| Crystal | Space group | Case | Theory | Remark | Result |
|---|---|---|---|---|---|
| rhombohedral MoAlO<sub>2</sub> | R-3m | 8 GPa | DFT-HSE06 | - | calculated E<sub>g</sub> 0.0 eV |
| cubic diamond (carbon) | - | (Al<sub>C</sub>–Si<sub>C</sub>) defect complex | DFT-HSE06 | - | E<sub>b</sub> (positive = bound) for Al<sub>C</sub> (q = +1) + Si<sub>C</sub> (q = 0) -> (Al<sub>C</sub>–Si<sub>C</sub>) (q = +1) 1.14 eV; E<sub>b</sub> (positive = bound) for Al<sub>C</sub> (q = 0) + Si<sub>C</sub> (q = 0) -> (Al<sub>C</sub>–Si<sub>C</sub>) (q = 0) -1.38 eV; E<sub>b</sub> (positive = bound) for Al<sub>C</sub> (q = -1) + Si<sub>C</sub> (q = 0) -> (Al<sub>C</sub>–Si<sub>C</sub>) (q = -1) -3.58 eV; E<sub>b</sub> (positive = bound) for Al<sub>C</sub> (q = -1) + Si<sub>C</sub> (q = 0) + 2 e⁻ -> (Al<sub>C</sub>–Si<sub>C</sub>) (q = -3) -3.47 eV |
| tetragonal FeRh<sub>6</sub>Pd | P4/mmm | - | DFT-r2SCAN | - | volume per atom 14 Å3/atom |
| rhombohedral CaLa<sub>2</sub>Au | R-3m | - | DFT-HSE06 | without LO-TO splitting | top zone-centre optical mode 118 cm⁻¹ |
| C10H14 | P21/c | - | r²SCAN+rVV10 | - | incompressibility 9 GPa |
| monoclinic NiRh<sub>2</sub>Se<sub>4</sub> | C2/m | - | DFT-r2SCAN | - | net magnetization 0.0 μB per atom |
| orthorhombic CuRh<sub>2</sub>F<sub>11</sub> | Iba2 | - | r²SCAN+rVV10 | - | hull distance 83 meV per atom; cohesion energy 3.44 eV/atom; theoretical density 4.15 g/cc |
| monoclinic Ca<sub>8</sub>AuGa<sub>2</sub> | C2/m | - | DFT-r2SCAN | - | volume-normalised absorption cross-section of a small spherical particle in water over 400–700 nm 31 μm²/μm³; volume-normalised absorption cross-section of a small spherical particle in water over 700–1350 nm 6.4 μm²/μm³ |
| monoclinic Co<sub>7</sub>Ga<sub>3</sub> | C2/m | - | DFT-r2SCAN | - | magnetisation μ<sub>0M</sub> 1.09 T; degree of spin polarisation at the Fermi energy -32 % |
| tetragonal aluminum nitride | P4<sub>2</sub>/mnm | Mg<sub>Al</sub> defect | r²SCAN with HSE06 band edges | further charges may be stable | FWHM at room temperature of the luminescence from electron capture by a centre of charge 0 0.58 eV |
| LuAuSn | F-43m | - | DFT-r2SCAN | - | linear pressure coefficient of E<sub>g</sub> 7.5 meV/GPa; calculated band gap volume deformation potential -0.71 eV; calculated rate of change of the minimum vertical gap with the natural logarithm of volume -8.50 eV; K 95.1 GPa |
| hexagonal Ta<sub>4</sub>VN<sub>5</sub> | P-6m2 | - | DFT-PBEsol | - | elastic constant C<sub>33</sub> 867.5 GPa; elastic constant C<sub>44</sub> 247.8 GPa; ν<sub>H</sub> 0.211; polycrystalline longitudinal sound velocity 7.129 km s⁻¹; speed of sound (shear waves, polycrystal) 4.313 km s⁻¹; Debye temperature Θ<sub>D</sub> from the average sound velocity 653.9 K |